[r2SCAN+rVV10] amorphous Si–La–Zr–O–N (18.8 at.% Si, 9 at.% La, 8.3 at.% Zr, 56.2 at.% O and 7.7 at.% N) (remark: a learned potential made the glass): mass density ρm = 4.33 g/cm³
[PBEsol] Hf5NbFe4 (P4/mmm, #123): volume per atom = 16 A^3/atom
[r2SCAN] Ti4Ru3Ir (Pmmm, #47): unscreened Drude plasma energy = 4.16 eV, lowest of the three principal unscreened plasma energies = 3.58 eV, lowest-energy plasmon = 11.12 eV, solar absorptance αs (opaque) = 44 %, T_lum (film thickness 10 nm) = 12 %, hyperbolic spectral bandwidth Δ(ħω) = 0.00 eV
[r2SCAN+D3(BJ)-ATM] Mg2Si2GeO8 (C2, #5): frequency of the lowest Γ-point optical mode (negative values denote imaginary frequencies) = 204.9 1/cm, average high-frequency dielectric constant = 3.051, long-wavelength refractive index n∞ averaged over polarisation directions = 1.747
[r2SCAN] MgTe (F-43m): crystallographic density Dx = 3.73 g/cm³, E_hull (compound itself excluded from the hull) = -525 meV per atom, cohesive energy = 3.05 eV/atom; vs observed: MgTe (phase not stated): cohesive energy 571 kJ/mol, or 2.96 eV per atom (heats of formation); MgTe (wurtzite, P63mc): density 3.85 g/cm³
[PET-OMat-S (machine-learned potential)] Sr3SnS (Pm-3m, #221): volume per atom = 36 A^3/atom
[r2SCAN] cesium tetraperoxotantalate (Cs3Ta(O2)4) (I-42m, #121), 300 K: κ_lat = 0.72 W/(m·K), monoisotopic lattice thermal conductivity = 0.72 W/(m·K), lattice thermal conductivity including grain-boundary scattering (100 nm grains) = 0.66 W/(m·K), phonon thermal diffusivity Dph = 0.41 mm²/s, constant-volume volumetric heat capacity ρc_v = 1.75 MJ/(m³ K), heat-capacity-weighted anharmonic linewidth (% of frequency) = 6.8
[HSE06] Ti5As2S (Pbam), (100) surface, 10.2 Å film: computed VBM–CBM gap = 0.0 eV
[r2SCAN] olivine-type Mg2SiSe4: mean atomic volume Vat (T = 300 K) = 23.77 A^3/atom, ρ(300 K) = 3.92 g/cm³, static bulk modulus B0 = 48 GPa
[r2SCAN] La6Rh3Te (P21/m, #11): electronic density of states N(EF) with SO coupling = 0.68 per eV per atom
[SCAN] LiB2C5N (Pnma, #62): ΔHf = -0.4 eV/atom
[HSE06] Nd7S6Cl9(010) (P2/c, #13), top layer 2 Cl, then 2 Cl and 2 Cl, from the bulk band edges (remark: 4f levels left out): surface ionization potential = 6.5 eV